Formula  Symmetry  Method  Electronic specific-heat coefficient γ [mJ/(mol K²)]
HfWMn4  F-43m  PBEsol+DMFT  35.130